{"compound": "AuAg", "space_group": "P4/nmm", "method": "r2SCAN+D4", "remark": "doubtful: it includes the strain energy of another functional's geometry", "E_form [eV/atom]": -0.04, "experimental value": "Ag0.5Au0.5 (alloy, Fm-3m): formation enthalpy -0.95 kcal/mol (solid solution)"}